{"compound": "zinc-blende AlP", "system": "r2SCAN-optimized structure", "method": "an optimally tuned hybrid", "calculated smallest valence-to-conduction band separation at the same k-point [eV]": 4.44, "experimental value": "smallest direct gap = 3.63 eV (zincblende, 4 K, optical)"}
{"compound": "Sr2ScIrO6", "space_group": "C2/m", "method": "DFT (r2SCAN)", "(ρλ)_max (worst transport axis) [×10⁻¹⁶ Ω m²]": 33.7, "degree of spin polarization of the current [%]": -100}